Calculated properties

BaSrCeCrO₆ (P1)
functional: r2SCAN+U
average QTAIM atomic volume of Ba: 21.7 Å^3
average QTAIM atomic volume of Sr: 17.1 Å^3
average QTAIM atomic volume of Ce: 14.8 Å^3
average QTAIM atomic volume of Cr: 6.8 Å^3
average QTAIM atomic volume of O: 13.3 Å^3

CsLaSnSe₃ (P2₁/m)
functional: r2SCAN+rVV10
average QTAIM atomic volume of Cs: 39.3 Å^3
average QTAIM atomic volume of La: 22.2 Å^3
average QTAIM atomic volume of Sn: 25.9 Å^3
average QTAIM atomic volume of Se: 40.9 Å^3

Ti₅IrZn₄ (P4/mmm)
functional: r2SCAN
average QTAIM atomic volume of Ti: 11.3 Å^3
average QTAIM atomic volume of Ir: 22.5 Å^3
average QTAIM atomic volume of Zn: 18.1 Å^3

YMnRhGe₂ (I4̄m2)
functional: r2SCAN
average QTAIM atomic volume of Y: 15.6 Å^3
average QTAIM atomic volume of Mn: 12.6 Å^3
average QTAIM atomic volume of Rh: 20.2 Å^3
average QTAIM atomic volume of Ge: 19.6 Å^3

Zr₅TaRu₆ (Immm)
functional: r2SCAN
average QTAIM atomic volume of Zr: 12.9 Å^3
average QTAIM atomic volume of Ta: 14.5 Å^3
average QTAIM atomic volume of Ru: 20.9 Å^3

Tl₅Se₂I (I4/mcm)
functional: r2SCAN+rVV10
average QTAIM atomic volume of Tl: 30.0 Å^3
average QTAIM atomic volume of Se: 31.4 Å^3
average QTAIM atomic volume of I: 41.2 Å^3

CaPd₂Al (R3̄m)
functional: r2SCAN
average QTAIM atomic volume of Ca: 14.2 Å^3
average QTAIM atomic volume of Pd: 27.3 Å^3
average QTAIM atomic volume of Al: 10.9 Å^3

Cr₅O₁₂ (Pbcn)
functional: r2SCAN+U
average QTAIM atomic volume of Cr: 7.4 Å^3
average QTAIM atomic volume of O: 13.8 Å^3

ZrFeGe₂ (Pbam)
functional: r2SCAN
average QTAIM atomic volume of Zr: 14.3 Å^3
average QTAIM atomic volume of Fe: 12.3 Å^3
average QTAIM atomic volume of Ge: 18.5 Å^3

PbFCl-type bismuth(III) oxybromide
functional: r2SCAN+rVV10
average QTAIM atomic volume of Bi: 18.7 Å^3
average QTAIM atomic volume of O: 12.1 Å^3
average QTAIM atomic volume of Br: 31.9 Å^3

TiIr₃Ga₂ (Cmmm)
functional: r2SCAN
average QTAIM atomic volume of Ti: 8.4 Å^3
average QTAIM atomic volume of Ir: 18.8 Å^3
average QTAIM atomic volume of Ga: 10.3 Å^3

Ca2Pt4Sn3 (Cmce)
functional: r2SCAN
average QTAIM atomic volume of Ca: 13.5 Å^3
average QTAIM atomic volume of Pt: 24.9 Å^3
average QTAIM atomic volume of Sn: 19.4 Å^3